Simulation summary

Formula	Symmetry	Case	Theory	Remark	Result
MgCdTe2	P3m1	holes	HSE06+SOC	-	Seebeck coefficient S at T = 600 K and doping concentration 1e+18 cm⁻³ 631 μV/K; Seebeck coefficient S at T = 600 K and doping concentration 1e+19 cm⁻³ 433 μV/K; Seebeck coefficient S at T = 600 K and doping concentration 1e+20 cm⁻³ 238 μV/K; Seebeck coefficient S at T = 600 K and doping concentration 1e+21 cm⁻³ 76 μV/K
orthorhombic La<sub>2</sub>MgZnS<sub>5</sub> (lanthanum magnesium zinc sulfide)	Cmc2<sub>1</sub>	positive charge carriers (holes)	HSE06+SOC	-	Seebeck coefficient S at T = 600 K and doping concentration 1e+18 cm⁻³ 617 μV/K; Seebeck coefficient S at T = 600 K and doping concentration 1e+19 cm⁻³ 421 μV/K; Seebeck coefficient S at T = 600 K and doping concentration 1e+20 cm⁻³ 239 μV/K; Seebeck coefficient S at T = 600 K and doping concentration 1e+21 cm⁻³ 92 μV/K
Cu2CdSiTe2S2	Fmm2	electrons	HSE06+SOC	-	Seebeck coefficient S at T = 600 K and doping concentration 1e+18 cm⁻³ -445 μV/K; Seebeck coefficient S at T = 600 K and doping concentration 1e+19 cm⁻³ -259 μV/K; Seebeck coefficient S at T = 600 K and doping concentration 1e+20 cm⁻³ -112 μV/K
tetragonal BaLa<sub>2</sub>Se<sub>4</sub> (barium lanthanum selenide)	I-42d	conduction electrons	r²SCAN+SOC	-	Seebeck coefficient S at T = 600 K and doping concentration 1e+18 cm⁻³ -675 μV/K; Seebeck coefficient S at T = 600 K and doping concentration 1e+19 cm⁻³ -478 μV/K; Seebeck coefficient S at T = 600 K and doping concentration 1e+20 cm⁻³ -294 μV/K; Seebeck coefficient S at T = 600 K and doping concentration 1e+21 cm⁻³ -156 μV/K
trigonal B<sub>2</sub>BiFO<sub>4</sub>	P3<sub>2</sub>	positive charge carriers (holes)	r²SCAN+SOC	The holes are so heavy that they may hop rather than move in bands, which the calculation assumes	Seebeck coefficient S at T = 600 K and doping concentration 1e+18 cm⁻³ 828 μV/K; Seebeck coefficient S at T = 600 K and doping concentration 1e+19 cm⁻³ 630 μV/K; Seebeck coefficient S at T = 600 K and doping concentration 1e+20 cm⁻³ 431 μV/K; Seebeck coefficient S at T = 600 K and doping concentration 1e+21 cm⁻³ 232 μV/K
monoclinic Cu<sub>2</sub>MgSSe<sub>3</sub>Si	Cm	conduction electrons	r²SCAN+SOC	-	Seebeck coefficient S at T = 600 K and doping concentration 1e+18 cm⁻³ -378 μV/K; Seebeck coefficient S at T = 600 K and doping concentration 1e+19 cm⁻³ -192 μV/K; Seebeck coefficient S at T = 600 K and doping concentration 1e+20 cm⁻³ -74 μV/K
rhombohedral CsDyS<sub>2</sub> (cesium dysprosium sulfide)	R-3m	conduction electrons	HSE06 hybrid DFT	-	Seebeck coefficient S at T = 600 K and doping concentration 1e+18 cm⁻³ -599 μV/K; Seebeck coefficient S at T = 600 K and doping concentration 1e+19 cm⁻³ -402 μV/K; Seebeck coefficient S at T = 600 K and doping concentration 1e+20 cm⁻³ -211 μV/K; Seebeck coefficient S at T = 600 K and doping concentration 1e+21 cm⁻³ -69 μV/K
PbSb2O6-type strontium metaantimonate	P-31m	positive charge carriers (holes)	r²SCAN+SOC	The holes are so heavy that they may hop rather than move in bands, which the calculation assumes	Seebeck coefficient S at T = 600 K and doping concentration 1e+18 cm⁻³ 847 μV/K; Seebeck coefficient S at T = 600 K and doping concentration 1e+19 cm⁻³ 649 μV/K; Seebeck coefficient S at T = 600 K and doping concentration 1e+20 cm⁻³ 451 μV/K; Seebeck coefficient S at T = 600 K and doping concentration 1e+21 cm⁻³ 255 μV/K